Computed values

r²SCAN with HSE06 band edges run on akimotoite (magnesium metasilicate) [R-3], Yb substituting for Mg (Yb(Mg)) finished: zero-phonon line (ZPL) for hole capture at q = 0 = 4.67 eV, structural relaxation energy after a defect of charge 0 captures a hole = 1.00 eV, ⟨ħω⟩ (h⁺ capture, initial q = 0) = 91 meV, lower limit on the Huang–Rhys factor for hole capture by a center of charge 0 = 11.1, classical hole capture barrier (q = 0) = 3.35 eV, photoluminescence peak energy for radiative recombination of a valence-band hole with the defect in charge state 0 = 3.67 eV